Computed values

- BaF11Zr2 [Ibam]: DFT (r2SCAN) theoretical insulating-spin bandgap 7.17 eV